Simulation summary

Within DFT-r2SCAN, K4PbF6 (R-3c, No. 167) is found to have an electron effective mass in the ab plane of 2.9 m_e and an electron m* (∥ c) of 2.0 m_e.
Na2Y(CO3)F3 (Pbca, No. 61) was studied in DFT-r2SCAN, where its electron m* (∥ c) equals 0.63 m_e, its me* along b equals 0.70 m_e and its electron effective mass along the a axis equals 1.0 m_e.
Within DFT-r2SCAN, Na4In3GaO8 (R-3m, No. 166) is found to have an electron effective mass in the ab plane of 0.29 m_e and an electron m* (∥ c) of 0.37 m_e.
FeTaNbO6 (P42nm, No. 102) was studied in r2SCAN+U, where its electron effective mass in the ab plane equals 2.8 m_e and its electron m* (∥ c) equals 1.1 m_e.
TlBS2 (R-3m, No. 166) was studied in DFT-r2SCAN, where its electron effective mass in the ab plane equals 1.6 m_e and its electron m* (∥ c) equals 0.81 m_e.
Within r2SCAN+U, Tl2HgUBr6 (P1, No. 1) is found to have an effective electron mass at 10° to the [1−10] direction of 21 m_e.
Within r2SCAN+rVV10, KNdTe2 (R-3m) is found to have an electron effective mass in the ab plane of 0.41 m_e and an electron m* (∥ c) of 0.70 m_e.
K2SmYO4 (P2/m, No. 10) was studied in DFT-r2SCAN, where its effective electron mass at 14° to the [10−1] direction equals 0.64 m_e, its effective electron mass at 18° to the [101] direction equals 0.77 m_e and its me* along b equals 0.78 m_e.
Li2GeVO5 (P4/nmm) was studied in r2SCAN+U, where its electron effective mass in the ab plane equals 3.5 m_e and its electron m* (∥ c) equals 3.7 m_e.
BiFe2ScO6 (R3) was studied in r2SCAN+U, where its electron m* (∥ c) equals 41 m_e.
Within DFT-r2SCAN, K3ScGe2O7 (P63/mmc) is found to have an electron effective mass in the ab plane of 0.60 m_e and an electron m* (∥ c) of 0.51 m_e.
CsCaCrCl6 (P312, No. 149) was studied in r2SCAN+U+rVV10, where its electron effective mass in the ab plane equals 17 m_e and its electron m* (∥ c) equals 17 m_e.
Within DFT-r2SCAN, TlBS3 (Cc) is found to have an electron mass 10° off the ab-plane normal of 0.37 m_e, a me* along b of 0.47 m_e and an effective mass mn* for electrons 10° away from the a axis of 1.0 m_e.
Within DFT-r2SCAN, DyTa7O19 (P-6c2, No. 188) is found to have an electron effective mass in the ab plane of 6.7 m_e and an electron m* (∥ c) of 1.4 m_e.
NdC6N9 (Cmcm, No. 63) was studied in DFT-r2SCAN, where its electron m* (∥ c) equals 1.0 m_e, its me* along b equals 1.2 m_e and its electron effective mass along the a axis equals 3.3 m_e.
Within r2SCAN+rVV10, Ba2SrNpS6 (P21/c, No. 14) is found to have a me* along b of 1.7 m_e and an electron effective mass m* along a direction tilted 21° from the reciprocal axis a* of 5.5 m_e.
Within r2SCAN+rVV10, RbKSn2Bi2 (P3m1, No. 156) is found to have an electron effective mass in the ab plane of 0.19 m_e and an electron m* (∥ c) of 0.13 m_e.
Within r2SCAN+rVV10, C5H4O2N4 (P-1, No. 2) is found to have an effective mass of electrons at an angle of 19° to the crystallographic c axis of 2.6 m_e, an effective electron mass at 14° to the [1−10] direction of 4.8 m_e and an effective electron mass at 15° to the [111] direction of 14 m_e.
TiHSeCl (R3m, No. 160) was studied in r2SCAN+rVV10, where its electron effective mass in the ab plane equals 1.9 m_e and its electron m* (∥ c) equals 1.2 m_e.
C16H13N3O4S2 (P-1, No. 2) was studied in r2SCAN+rVV10, where its effective electron mass at 7° to the [011] direction equals 20 m_e and its conduction-band effective mass at 24° to the b direction equals 27 m_e.
Within r2SCAN+rVV10, Ce4MnBr5 (C2/m, No. 12) is found to have a me* along b of 3.0 m_e and an effective mass of electrons at an angle of 4° to the crystallographic c axis of 7.7 m_e.
Within r2SCAN+rVV10, NaTl2In3Cl6 (C2/m, No. 12) is found to have an effective electron mass at 17° to the [10−1] direction of 0.27 m_e, a me* along b of 0.60 m_e and an effective electron mass at 13° to the [101] direction of 0.89 m_e.
Rb4LaAc3S8 (R-3m, No. 166) was studied in r2SCAN+rVV10, where its electron effective mass in the ab plane equals 0.68 m_e and its electron m* (∥ c) equals 0.72 m_e.
CePaO4 (R-3m) was studied in DFT-r2SCAN, where its electron effective mass in the ab plane equals 3.3 m_e.
Within r2SCAN+rVV10, Tl2MnTe2 (Ibam, No. 72) is found to have an electron effective mass along the a axis of 0.43 m_e, an electron m* (∥ c) of 0.97 m_e and a me* along b of 1.2 m_e.
Within r2SCAN+rVV10, FrYS4 (P4/nbm, No. 125) is found to have an electron effective mass in the ab plane of 0.44 m_e and an electron m* (∥ c) of 2.3 m_e.
Within DFT-r2SCAN, Cs2MoO2F4 (Cmc21) is found to have an electron m* (∥ c) of 34 m_e.
Rb4Na2BiP (P-6m2, No. 187) was studied in r2SCAN+rVV10, where its electron effective mass in the ab plane equals 0.12 m_e and its electron m* (∥ c) equals 0.17 m_e.
RbTlFe2Br8 (P-1, No. 2) was studied in r2SCAN+U+rVV10, where its electron effective mass along the a axis equals 3.5 m_e and its electron mass 3° off the ab-plane normal equals 42 m_e.
Within r2SCAN+U, Ba2Ni7F18 (P-1, No. 2) is found to have an effective mass mn* for electrons 6° away from the a axis of 41 m_e.
Within r2SCAN+rVV10, K3Y2US6 (C2/m) is found to have an electron effective mass along the a axis of 0.40 m_e, a me* along b of 0.41 m_e and a me* (⊥ ab) of 0.71 m_e.
Within r2SCAN+rVV10, KCdPdCl6 (C2, No. 5) is found to have an effective electron mass at 18° to the [101] direction of 13 m_e, a me* along b of 14 m_e and an effective electron mass at 18° to the [10−1] direction of 39 m_e.